First-principles data

| Formula | Symmetry | Functional | n_∞ | Electronic contribution to the dielectric constant | Refractive index n (λ = 589 nm) | Optical anisotropy Δn in the long-wavelength limit | Birefringence at 589 nm | Threshold energy for direct absorption of 1 per micrometer [eV] |
|---|---|---|---|---|---|---|---|---|
| triclinic TlPuH2Cl8 | P-1 | r2SCAN+rVV10 shifted to the HSE06 gap | 1.91 | 3.65 | 2.13 | 0.103 | 0.216 | 2.12 |